Simulation summary

Zn4SnGeO8 [No. 216] by rigid-ion Morse (force field) => unit cell volume 599.6 Å³, number of atoms in the cell 56
BiScTe3 [Pnma] by r²SCAN+rVV10 => unit cell volume (Z = 4) 658.8 Å³